C8H20Br2N2 in P21/c, no. 14 was studied in HSE06 hybrid DFT, where its theoretical VBM–CBM gap equals 6.22 eV.